First-principles data

Compound; Symmetry; Method; Result
InLaMg2Sn; Cmcm, orthorhombic; r2SCAN; "mean Bader basin volume (La) 26.3 Å³; mean Bader basin volume (Mg) 11.5 Å³; mean Bader basin volume (In) 38.6 Å³; mean Bader basin volume (Sn) 43.8 Å³"
Au4Ti; Immm, orthorhombic; r2SCAN; "mean Bader basin volume (Ti) 10.3 Å³; mean Bader basin volume (Au) 19.0 Å³"
C10H14B2Cl4CuN2O4; P-1, triclinic; r²SCAN+rVV10; mean Bader basin volume (Cl) 28.8 Å³
NaLiTlF5; C2/c; r2SCAN; "mean Bader basin volume (Na) 9.5 Å³; mean Bader basin volume (Li) 3.0 Å³; mean Bader basin volume (Tl) 15.1 Å³; mean Bader basin volume (F) 17.5 Å³"
V12GaSi3; Pmmm; r2SCAN; "mean Bader basin volume (V) 11.5 Å³; mean Bader basin volume (Ga) 17.0 Å³; mean Bader basin volume (Si) 17.6 Å³"
Al2ScZr; Cmmm, orthorhombic; r2SCAN; "mean Bader basin volume (Sc) 12.6 Å³; mean Bader basin volume (Zr) 18.1 Å³; mean Bader basin volume (Al) 23.2 Å³"
As2Rh2Sr; P21/c, monoclinic; r2SCAN; "mean Bader basin volume (Sr) 19.1 Å³; mean Bader basin volume (Rh) 19.0 Å³; mean Bader basin volume (As) 21.9 Å³"
C16H10N2O3; P-1, triclinic; r²SCAN+rVV10; "mean Bader basin volume (C) 9.8 Å³; mean Bader basin volume (H) 6.3 Å³; mean Bader basin volume (O) 17.2 Å³; mean Bader basin volume (N) 12.4 Å³"